Formula, Space group, System, Functional, Result
Zr2Ta2C3, "C2/m, No. 12", under 3 GPa, r2SCAN, density of states within about 0.2 eV of the Fermi level 0.278 states/eV per atom
Tl3AcNp2Te6, "C2/m, No. 12", -, r2SCAN+rVV10, mean Bader charge (Tl) 0.49 e; mean Bader charge (Ac) 1.88 e; mean Bader charge (Np) 1.65 e; mean Bader charge (Te) -1.11 e
YMoB4(211) surface, "Pbam, No. 55", -, r2SCAN+rVV10, surface energy 2.75 J/m2
GaRhO3, "R-3, No. 148", -, HSE06, theoretical least direct gap 3.39 eV; theoretical band gap with spin-orbit coupling 3.34 eV